Calculated properties

crystal; space group; method; remark; result
AsBiCa₄O; I4mm; HSE06 with spin–orbit coupling; -; "intrinsic Seebeck coefficient along the c axis at 600 K -409 μV/K; intrinsic Seebeck coefficient along the c axis at 900 K -324 μV/K"
barium magnesium copper antimonide (Ba₃Mg₂Cu₂Sb₄); P3̄m1; r2SCAN with spin–orbit coupling; The undoped crystal's own electrons and holes change the coefficient by 10 μV/K or more up to 10¹⁹ per cm³ at 600 K and up to 10¹⁹ at 900 K, and the second set's often at heavier doping and lower temperature too. Those values hang on the gap, and on giving electrons and holes the same relaxation time. r2SCAN usually makes a gap too narrow. HSE06 gives these bands a gap of 0.56 eV; "thermopower S (undoped, T = 300 K) 270 μV/K; thermopower S (undoped, T = 600 K) 101 μV/K; thermopower S (undoped, T = 900 K) 53 μV/K"